Compound  Space group  Method  Mixing enthalpy with respect to Cm Cd5ZnS4Se2 and Cm Cd5ZnTe4Se2 [meV/atom]
monoclinic Cd5SSe2Te3Zn  Cm  HSE06  10.32